Simulation summary

Crystal & Space group & Functional & Harmonic heat capacity at 298 K by r2SCAN [J/(mol K)] \\
\hline
monoclinic Ca$_{3}$GdAgPd$_{11}$O$_{16}$ & Cm & r2SCAN, harmonic, at constant volume & 646 \\
tetragonal BaHfN$_{2}$ & P4/nmm & r2SCAN, harmonic, at constant volume & 82.0 \\
orthorhombic Mg$_{2}$InPN$_{4}$ & Pmn2$_{1}$ & r2SCAN, harmonic, at constant volume & 132.0 \\
Sr4Cd2As2Se3 & P-3m1 & r2SCAN+rVV10, harmonic, at constant volume & 266 \\
tetragonal TiNiRh$_{2}$ & P4$_{2}$/mmc & r2SCAN, harmonic, at constant volume & 92.8 \\
tetragonal HfAl$_{2}$Ge & I4/mmm & r2SCAN, harmonic, at constant volume & 91.6 \\
rhombohedral Ac$_{3}$Pt$_{8}$Au & R3m & r2SCAN, harmonic, at constant volume & 294 \\
alpha-ZrSi & Pnma & r2SCAN, harmonic, at constant volume & 43.6 \\